Q: What does r2SCAN+rVV10 give for BiLa6Se4 (space group Cmcm)?
A: The E_above_hull is 48 meV atom⁻¹, the cohesive energy per atom is 5.38 eV per atom, the DOS(E_F) is 0.69 per eV per atom, the unrenormalised electronic heat capacity coefficient is 17.9 mJ/(mol K²), the crystal density is 6.72 g/cm³ and the spin-orbit-corrected formation energy per atom is -1.856 eV per atom.

Q: What does r²SCAN give for Co14FeIr (space group Amm2)?
A: The E_above_hull is 42 meV atom⁻¹, the cohesive energy per atom is 4.86 eV per atom, the DOS(E_F) is 0.66 per eV per atom, the unrenormalised electronic heat capacity coefficient is 24.6 mJ/(mol K²), the crystal density is 10.04 g/cm³ and the spin-orbit-corrected formation energy per atom is 0.013 eV per atom.